* tetragonal MnCaSi (space group P4/nmm): Boltzmann equation in the hybrid HSE06 (remark: without scattering by spins, k-mesh untested) ratio of the best direction's lattice thermal conductivity to the worst's at 300 K by the Boltzmann equation in HSE06 1.43, lattice thermal conductivity in its worst direction at 300 K by the Boltzmann equation in HSE06 6.82 W/(m K), mean lattice thermal conductivity in HSE06 at 300 K 8.76 W/(m K)